Simulation summary

Formula & Space group & Functional & Mean surface energy of the equilibrium shape, from slabs that a learned potential relaxed and DFT didn't [J/m²] & Share of the equilibrium shape on its main form of face, from slabs that a learned potential relaxed and DFT didn't [%] & Flatness of the equilibrium shape, from slabs that a learned potential relaxed and DFT didn't & Elongation of the equilibrium shape, from slabs that a learned potential relaxed and DFT didn't & Sphericity of the equilibrium shape, from slabs that a learned potential relaxed and DFT didn't \\
\hline
BaFe4B4 & P42/n & a learned potential, on slabs that it relaxed and DFT didn't & 1.48 & 53 & 1 & 1.59 & 0.89 \\